Calculated properties

Crystal & Space group & System & Method & Result \\
\hline
LiPbTiF6 (lithium lead titanium fluoride) & Cc & - & r²SCAN+U & spacing between the uppermost valence band and the next one of like spin 0.00 eV \\
Li3GaGeO5 & Pna21 & - & r2SCAN & distance to the convex hull 0.0 meV/atom; cohesive energy of the solid 4.74 eV/atom; density ρ 3.81 g/cc \\
BaMgIn intermetallic & P4/nmm & - & r2SCAN & L* 77; a* value 0.00; CIELAB b* 7; colour coordinate C* (CIELAB) 7 \\
Y2ZrAs3 (yttrium zirconium arsenide) & I4/mmm & - & HSE06 & average DOS within approximately ±0.2 eV of the Fermi level 0.241 states/eV per atom \\
CMoNTi3 & Amm2 & - & HSE06 & average DOS within approximately ±0.2 eV of the Fermi level 0.374 states/eV per atom \\
TlCl (110)/hexagonal MoTe2 (0001) & - & - & r²SCAN+rVV10 & ideal work of separation 0.325 J m-2; minimum distance across the interface d_min 3.59 angstrom; interface dipole Δ 0.141 eV \\
GaGeO3 & P-31m & temperature: 300, mass of: O, mass: 86.0 & Boltzmann equation in r²SCAN, with O's mass set to 86 & off-diagonal share of the phonon thermal conductivity at 300 K from r2SCAN Boltzmann transport with one atomic species assigned a different mass 2.47 %; four-phonon contribution to the total scattering rate of heat-carrying phonons at 300 K with one element's mass modified (BTE, r2SCAN) 3.5 %; Λ_50 at 300 K (phonon BTE, r2SCAN, mass of one element changed) 69.7 nm; r2SCAN phonon thermal conductivity in the a direction at 300 K from Boltzmann transport theory with one element's mass artificially altered 17.09 W m⁻¹ K⁻¹; κ_L along b at 300 K (r2SCAN, phonon BTE, modified mass for one element) 17.09 W m⁻¹ K⁻¹; κ_L along c at 300 K (r2SCAN BTE, mass of one atomic species changed) 11.11 W m⁻¹ K⁻¹ \\
Ba2H2MgO2 & I4/mmm & - & HSE06 & theoretical band gap 4.32 eV \\